We ran DFT (r2SCAN) on Al3IrLa2 (P63/mmc) and found that its formation energy is -0.72 eV per atom.
We ran DFT (r2SCAN) on RuRa2LiO6 (Fm-3m) and found that its formation energy is -2.02 eV per atom.
We ran vdW-DF3-opt2 on Mn2Al3Si3O14H3 (P21/m) and found that its formation energy is -2.48 eV per atom.
We ran r2SCAN+rVV10 on CsNiNpSe3 (P21/m) and found that its formation energy is -1.30 eV per atom.
When C40 NbSi2 (P6222) is calculated with DFT (r2SCAN), the formation energy is -0.53 eV per atom. Measurements on NbSi2 (P6222) find a formation enthalpy of -138.1 kJ/mol (hexagonal, 298 K).
We ran r2SCAN+rVV10 on SiAs4Te7 (P-3m1) and found that its formation energy is 0.04 eV per atom.
We ran r2SCAN+rVV10 on C14H14INO (P21) and found that its formation energy is -0.08 eV per atom.
We ran r2SCAN+rVV10 on XeNO3F (P21/c) and found that its formation energy is -0.22 eV per atom.
We ran r2SCAN+U on V9O22 (P21) and found that its formation energy is -2.23 eV per atom.
We ran vdW-DF-cx on NbSe2 (P63/mmc) and found that its formation energy is -0.88 eV per atom.
We ran r2SCAN+rVV10 on NpB2O6 (C2) and found that its formation energy is -2.76 eV per atom.
We ran r2SCAN+rVV10 on Tl3BSe2S (P21/m) and found that its formation energy is -0.42 eV per atom.
We ran DFT (r2SCAN) on NiSmB4 (I4/mmm) and found that its formation energy is -0.62 eV per atom.
When ZnNiBaAs2 (I-4m2) is calculated with hybrid DFT (HSE06) (remark: doubtful: it includes the strain energy of another functional's geometry), the formation energy is -0.65 eV per atom.
When V2Pd (P4/nmm) is calculated with PET-OMat-S (machine-learned potential), the formation energy is -0.18 eV per atom.
We ran DFT (r2SCAN) on BaSr2Ag (Cmcm) and found that its formation energy is -0.12 eV per atom.